DFT results

Formula; Space group; Theory; Remark; Result
orthorhombic Al₂Co₁₀NbPt₂W; #44; PET-OMat-S (machine-learned potential); -; "conventional cell volume 394.4 Å³; number of atoms in the cell 32; volume per atom 12.33 Å³"
Ge6Si3C; R3m; GFN1-xTB (tight binding); -; "cell volume (hexagonal axes) 643.0 Å³; number of formula units Z 3"
La2Ru2PbSi; P4mm; DFT-HSE06; -; "unit cell volume 141.8 Å³; number of formula units Z 1"
rhombohedral BiCu; #166; DFT-PBEsol; -; unit cell volume (hexagonal axes, Z = 3) 126.4 Å³
hexagonal AuSrZn; #187; DFT-r2SCAN; -; "cell volume 75.33 Å³; number of atoms in the cell 3"
orthorhombic AgLiNbZr; #25; PET-OMat-S (machine-learned potential); -; "unit cell volume 146.2 Å³; number of atoms in the cell 8; volume per atom 18.27 Å³"
BaBi2O6; P-31m; DFT-r2SCAN; -; "unit cell volume 157.3 Å³; number of formula units Z 1"
cubic CaLi₂Si; #216; DFT (LDA); -; unit cell volume (16 atoms) 294.5 Å³
tetragonal Ir₄Nb₅Pd; #123; DFT-PBEsol; -; unit cell volume (Z = 1) 156.2 Å³
triclinic Hf₈O₃₂ReZr₇; #1; DFT-r2SCAN; -; cell volume (48 atoms) 542.4 Å³
tetragonal BCo₂LaSn₂; #123; DFT-PBEsol; doubtful: it relaxed to a cell whose proportions differ from the given one's by over 8%; "volume of the unit cell (6 atoms) 101.0 Å³; volume per atom 16.84 Å³"
monoclinic P₂Se; #11; PET-MAD-S 1.6+D3(BJ) (machine-learned potential); -; "unit cell volume (6 atoms) 125.2 Å³; volume per atom 20.87 Å³"